{"compound": "monoclinic Hg2PdNpO6", "space_group": "C2/m, monoclinic", "method": "r2SCAN", "energy above the convex hull [meV atom⁻¹]": 32, "cohesive energy (E_coh) [eV/atom]": 4.08, "density [g cm⁻³]": 10.06, "E_form (SOC) [eV/atom]": -1.462}